tetragonal Cd3Hg2S4Se [I-4m2]
functional: DFT-r2SCAN
volume of the unit cell: 526.1 Å³
number of formula units Z: 2
volume per atom: 26.31 Å³

tetragonal ordered Zn0.5Cd0.5O [P4/mmm]
functional: DFT-PBEsol
volume of the unit cell (4 atoms): 46.42 Å³

tetragonal Cu2FeGa [P4/mmm]
functional: DFT-r2SCAN
volume of the unit cell: 48.72 Å³
number of formula units Z: 1

D03 Fe3Ga
functional: BEEF-vdW
volume of the unit cell: 196.6 Å³
number of formula units Z: 4
volume per atom: 12.29 Å³

Bi4Te3S3 [R3m]
functional: r2SCAN+D4
volume of the unit cell (hexagonal axes): 918.0 Å³
number of formula units Z: 3

cubic BiTiO3 [Fd-3m]
functional: r2SCAN+U+rVV10
volume of the unit cell (Z = 16): 1051 Å³

stannite Ag2ZnSnS4
functional: BEEF-vdW
volume of the unit cell: 386.3 Å³
number of formula units Z: 2
volume per atom: 24.14 Å³

monoclinic SnGe3P4 [C2/m]
functional: r2SCAN+D3(BJ)
volume of the unit cell: 729.9 Å³
number of formula units Z: 4

cubic CaIn2Se4 [Fd-3m]
functional: PET-OMat-S (machine-learned potential)
volume of the unit cell: 1648 Å³
number of atoms in the cell: 56

Ni5Cu2Zn4 [P-1]
functional: DFT-r2SCAN
volume of the unit cell: 126.5 Å³
number of atoms in the cell: 11
volume per atom: 11.50 Å³

Ga3AlAs4 [R3m]
functional: DFT-PBEsol
volume of the unit cell (hexagonal axes): 546.6 Å³
number of formula units Z: 3
volume per atom: 22.77 Å³

orthorhombic Sc2AlN3 [Cmc2_1]
functional: DFT-PBEsol
volume of the unit cell (24 atoms): 289.8 Å³
volume per atom: 12.07 Å³

α-SrSiO3
functional: vdW-DF3-opt2
volume of the unit cell: 892.2 Å³
number of atoms in the cell: 60

LaIr3Ni2 [P6/mmm]
functional: DFT-PBEsol
volume of the unit cell (Z = 1): 95.52 Å³

cubic Cu2NiSn [F-43m]
functional: DFT (LDA)
volume of the unit cell: 206.7 Å³
number of atoms in the cell: 16

cubic Ne63F [Fm-3m]
functional: rev-vdW-DF2
volume of the unit cell (256 atoms): 5606 Å³
volume per atom: 21.90 Å³

NiAgCu3 [R3m]
functional: PET-OMat-S (machine-learned potential)
volume of the unit cell (hexagonal axes): 192.8 Å³
number of formula units Z: 3

rhombohedral Na2Th8(CN2)5N8 [R-3m]
functional: DFT-r2SCAN
volume of the unit cell (hexagonal axes, Z = 3): 1600 Å³

cubic MoMnIrGe [F-43m]
functional: DFT-r2SCAN
remark: doubtful
volume of the unit cell (Z = 4): 224.7 Å³
volume per atom: 14.05 Å³

alpha-MnMoO4 [C2/m]
functional: r2SCAN+U
volume of the unit cell: 690.2 Å³
number of formula units Z: 8
volume per atom: 14.38 Å³

rhombohedral GeTe
functional: DFT-PBEsol
volume of the unit cell (hexagonal axes): 156.8 Å³
number of formula units Z: 3

monoclinic C12H8AgN5O3 [C2]
functional: HSE06+D3(BJ)
volume of the unit cell (58 atoms): 641.2 Å³
volume per atom: 11.05 Å³

GaP
functional: DFT-PBE
volume of the unit cell (8 atoms): 166.7 Å³

rhombohedral FeCrO3 [R-3]
functional: r2SCAN+U
volume of the unit cell (hexagonal axes, 30 atoms): 320.1 Å³

hexagonal Sc3NiGa3Si2 [P-62m]
functional: DFT-PBEsol
volume of the unit cell (9 atoms): 142.9 Å³

In2GaAlAs4 [Pmm2]
functional: DFT-PBE
volume of the unit cell: 212.0 Å³
number of formula units Z: 1

tetragonal YScPt2 [P4/mmm]
functional: DFT-r2SCAN
volume of the unit cell: 77.56 Å³
number of formula units Z: 1

Sr3Fe2TiO9 [P-3m1]
functional: r2SCAN+U
volume of the unit cell (Z = 1): 173.8 Å³

trigonal Cd3HgS2Te2 [P3m1]
functional: DFT (LDA)
volume of the unit cell: 231.2 Å³
number of formula units Z: 1

cubic MnZn [Pm-3m]
functional: PET-OMat-S (machine-learned potential)
remark: not the ground state
volume of the unit cell (2 atoms): 27.22 Å³

monoclinic Ge8SSe5Te2 [Pm]
functional: rev-vdW-DF2
volume of the unit cell: 389.5 Å³
number of formula units Z: 1

double perovskite Ba2InTaO6
functional: DFT-PBEsol
volume of the unit cell (40 atoms): 566.9 Å³